With r2SCAN+rVV10, we obtain for CsAgBiCl$_{6}$ (C2, #5) a mean atomic volume of 35 Å^3/atom.

Calculations on MgBeZn$_{2}$Te$_{4}$ (P3m1, #156) with MS1 yield a hole effective mass (harmonic mean over directions) of 0.338 mₑ.